Calculated properties

Compound & Space group & Theory & Ca root mean square displacement (1D RMSD) at 298 K [angstrom] & Bi root mean square displacement (1D RMSD) at 298 K [angstrom] & Cr root mean square displacement (1D RMSD) at 298 K [angstrom] & O root mean square displacement (1D RMSD) at 298 K [angstrom] \\
\hline
Ca2BiCrO6 & Cmc21 & r2SCAN+U & 0.097 & 0.082 & 0.082 & 0.103 \\